| crystal | space group | theory | result |
|---|---|---|---|
| ScPt12Sn3 | No. 123 | r²SCAN | number of electrons in occupied 5p states per Sn atom 2.5; Sn 5p-band center vs. E_F (occupied states) -5.38 eV |
| WSe2(0001) [P63/mmc]/GaN(0001)A [P63mc] interface | - | r²SCAN+rVV10 with HSE06 band edges | valence band offset of WSe2 with respect to GaN 0.671 eV; conduction band offset of WSe2 with respect to GaN -1.11 eV |